When SnCdPb₂Se₄ [R3m] is calculated with r2SCAN meta-GGA, the lowest zone-centre optic mode frequency (negative when imaginary) is 34.74 1/cm.

We ran HSE06 hybrid DFT on AuAg₃Ca₂ [R3̄m] and found that its lowest zone-centre optic mode frequency (negative when imaginary) is 54.60 1/cm.

When ZrHfLu₂N₂O₄ [C2] is calculated with r2SCAN meta-GGA, the lowest zone-centre optic mode frequency (negative when imaginary) is 52.02 1/cm, the average ε∞ is 5.483 and the isotropically averaged refractive index n(λ → ∞) is 2.342.

We ran DFT (PBEsol) on Li₃BrICl [Cc] (+1.5% biaxial strain in the (100) plane, other dimensions held) and found that its lowest zone-centre optic mode frequency (negative when imaginary) is 35.68 1/cm, its average ε∞ is 2.923 and its isotropically averaged refractive index n(λ → ∞) is 1.710.

We ran r2SCAN meta-GGA on Ca₄TeSI₂ [P2/m] and found that its lowest zone-centre optic mode frequency (negative when imaginary) is 56.17 1/cm.

When Zn₅Sr [P6/mmm] is calculated with vdW-DF2, the lowest zone-centre optic mode frequency (negative when imaginary) is 54.81 1/cm.

When B₂PAs [P4̄m2] is calculated with DFT (PBEsol), the lowest zone-centre optic mode frequency (negative when imaginary) is 245.2 1/cm, the isotropic average of the lattice thermal conductivity tensor at 300 K is 407.5 W/mK, the κL (⊥ c, 300 K) is 437.1 W/mK, the lattice thermal conductivity parallel to c (300 K) is 348.4 W/mK and the mean phonon thermal conductivity κph at 300 K, excluding phonon-isotope scattering is 438.9 W/mK.

We ran PET-OMat-S (machine-learned potential) on In₃GaAs₃Bi [R3m] (remark: metallic, and in good metals electrons carry most of the heat; the lattice part leaves out scattering by electrons, so may be too high) and found that its lowest zone-centre optic mode frequency (negative when imaginary) is 28.50 1/cm, its isotropic average of the lattice thermal conductivity tensor at 300 K is 7.110 W/mK, its κL (⊥ c, 300 K) is 7.983 W/mK, its lattice thermal conductivity parallel to c (300 K) is 5.365 W/mK and its mean phonon thermal conductivity κph at 300 K, excluding phonon-isotope scattering is 7.122 W/mK.

When Pd₂PtMg [P4/mmm] (+1% biaxial strain in the (001) plane) is calculated with HSE12s, the lowest zone-centre optic mode frequency (negative when imaginary) is 116.0 1/cm.

When TiNbMo4 [F-43m] is calculated with MACE-MPA-0 (machine-learned potential), the lowest zone-centre optic mode frequency (negative when imaginary) is 120.9 1/cm.

When SrGeF₆ (strontium hexafluorogermanate) [R3̄] is calculated with HSE06 hybrid DFT, the lowest zone-centre optic mode frequency (negative when imaginary) is 36.76 1/cm.

We ran HISS+SOC on YLaCN₂O₂ [P3m1] (at 15 GPa) and found that its lowest zone-centre optic mode frequency (negative when imaginary) is 104.5 1/cm.